## CrCu3Te4 (space group P-43m)
r2SCAN results
unit cell volume: 207.7 Å³
number of atoms in the cell: 8

## trigonal AgAuNiSn (space group P3m1, trigonal)
AM05 results
conventional cell volume (Z = 1): 67.76 Å³
volume per atom: 16.94 Å³

## cubic BSb
r2SCAN+D3(BJ) results
unit-cell volume: 141.9 Å³
number of formula units Z: 4

## rhombohedral SnSb$_4$ (space group R$\bar{3}$m, rhombohedral)
r2SCAN+rVV10 results
volume of the unit cell (hexagonal axes): 432.1 Å³
number of formula units Z: 3

## monoclinic CsTlGeOSe$_2$ (space group C2/m, monoclinic)
r2SCAN+rVV10 results
cell volume V (24 atoms): 708.5 Å³
volume per atom: 29.52 Å³

## tetragonal KInTe$_2$ (space group I4/mcm, tetragonal)
PET-MAD-S 1.6 (machine-learned potential) results
cell volume V (16 atoms): 560.6 Å³

## β-cristobalite SiO$_2$ (space group Fd$\bar{3}$m, cubic)
SevenNet-0 (machine-learned potential) results
cell volume V (Z = 8): 414.8 Å³

## moncheite (PtTe$_2$)
vdW-DF-C09 results
volume of the unit cell (3 atoms): 75.04 Å³

## tetragonal Ta$_2$B (space group I4/mcm, tetragonal)
PET-MAD-S 1.6 (machine-learned potential) results
unit cell volume (12 atoms): 163.1 Å³

## triclinic Al$_2$TiVO$_6$ (space group P1, triclinic)
r2SCAN+U results
conventional cell volume: 94.80 Å³
number of atoms in the cell: 10

## rhombohedral RaPdBr$_6$ (space group R$\bar{3}$m, rhombohedral)
PBEsol results
unit-cell volume (hexagonal axes, 24 atoms): 714.3 Å³

## monoclinic Fe$_5$Pt$_3$Ni$_4$ (space group Pm, monoclinic)
PBEsol results
unit cell volume (Z = 1): 145.0 Å³
volume per atom: 12.08 Å³

## Sr3P14 (space group P21/c)
r2SCAN results
unit cell volume (34 atoms): 810.6 Å³
volume per atom: 23.84 Å³

## orthorhombic NiTe$_2$ (space group Pnnm, orthorhombic)
OFR2 results
volume of the conventional unit cell: 132.9 Å³
number of formula units Z: 2

## monoclinic Bi$_2$O$_2$(SO$_4$) (space group C2/c, monoclinic)
HSE06 results
unit cell volume: 478.1 Å³
number of formula units Z: 4

## tetragonal Cs$_2$SrCdAs$_2$ (space group P$\bar{4}$m2, tetragonal)
PBEsol results
cell volume V: 206.7 Å³
number of formula units Z: 1
volume per atom: 34.45 Å³

## monoclinic Cu$_4$B$_4$TeSe$_7$ (space group P2, monoclinic)
HSE06 results
cell volume V: 280.6 Å³
number of atoms in the cell: 16

## orthorhombic Ba$_3$SiO (space group Pnma, orthorhombic)
PBE results
cell volume V (20 atoms): 624.2 Å³

## tetragonal Fe$_3$Co$_2$Ni$_3$ (space group P$\bar{4}$m2, tetragonal)
EAM (force field) results
cell volume V (8 atoms): 89.84 Å³

## tetragonal NbPt$_2$Al$_3$ (space group P4/mmm, tetragonal)
TM results
volume of the conventional unit cell: 89.83 Å³
number of atoms in the cell: 6

## Al7RhRu8O32 (space group P-1)
r2SCAN results
unit cell volume: 474.2 Å³
number of formula units Z: 1

## SrCoO6I (space group P312)
HSE06 results
unit cell volume: 118.1 Å³
number of formula units Z: 1

## InF3 (space group R-3c)
PET-MAD-S 1.6 (machine-learned potential) results
unit-cell volume (hexagonal axes): 347.3 Å³
number of formula units Z: 6
volume per atom: 14.47 Å³

## cubic antiperovskite Mn$_3$InN
r2SCAN results
conventional cell volume (5 atoms): 68.75 Å³

## double perovskite La$_2$MgTiO$_6$
optB88-vdW results
unit cell volume: 246.6 Å³
number of atoms in the cell: 20
volume per atom: 12.33 Å³

## monoclinic RbAgAlF$_6$ (space group C2, monoclinic)
r2SCAN+SOC results
unit cell volume (Z = 2): 306.8 Å³
volume per atom: 17.04 Å³

## tetragonal PtPb$_4$ (space group P4/nbm, tetragonal)
PBE results
volume of the unit cell: 284.8 Å³
number of atoms in the cell: 10
volume per atom: 28.48 Å³

## hexagonal Mg$_2$Mn$_3$Ge$_3$ (space group P6$_3$/mcm, hexagonal)
r2SCAN results
unit cell volume (16 atoms): 284.6 Å³

## tetragonal TaCo$_2$Al$_3$ (space group P4/mmm, tetragonal)
LDA results
unit-cell volume (6 atoms): 75.61 Å³

## monoclinic Pt$_2$P$_3$N (space group P2$_1$, monoclinic)
HSE06 results
unit cell volume (12 atoms): 167.2 Å³
volume per atom: 13.93 Å³

## triclinic Au$_3$IrOF$_4$ (space group P$\bar{1}$, triclinic)
r2SCAN results
volume of the conventional unit cell: 315.7 Å³
number of atoms in the cell: 18

## trigonal Mn$_2$HgSeTe$_2$ (space group P3m1, trigonal)
PBEsol results
remark: not the ground state
unit cell volume: 177.5 Å³
number of atoms in the cell: 6